Calculated properties

crystal & symmetry & method & result \\
\hline
SnS & Fddd & r2SCAN+rVV10 & cell volume (Z = 16) 790.7 Å³ \\
Mo-Zn compound MoZn₃ & P6₃/mmc, #194 & r²SCAN & cell volume (16 atoms) 224.6 Å³; volume per atom 14.04 Å³ \\